Simulation summary

1. MnRu3Sn8 (space group P422): PBEsol volume 19.3 Å³/atom
2. NiRh5 (space group Pmmm): r2SCAN states at the Fermi level 1.24 per eV per atom
3. I4mm Pb2ZrTiO6(110) [perovskite (100)] on P-3m1 SrMg2Sb2(0001): r²SCAN+rVV10 with HSE06 band edges valence offset (film less substrate) -2.76 eV
4. gamma-LiAlSiO4: r2SCAN formation energy -3.01 eV/atom; vs lab value: LiAlSiO4 (eucryptite): formation enthalpy -507.1 kcal/mol (298 K)